Computed values

## Hg₄S₂SeTe (P3m1)
GGA-PBE results
unit cell volume (16 atoms): 485.7 Å³

## La₅PSe₄ (I4/mmm)
r²SCAN results
unit cell volume: 566.6 Å³
number of formula units Z: 2
volume per atom: 28.33 Å³

## 1T-hafnium diselenide
r2SCAN+D3(BJ) results
unit cell volume (Z = 1): 75.24 Å³

## SnGe₂S₆ (Fdd2)
GGA-PBEsol results
unit cell volume: 2070 Å³
number of atoms in the cell: 72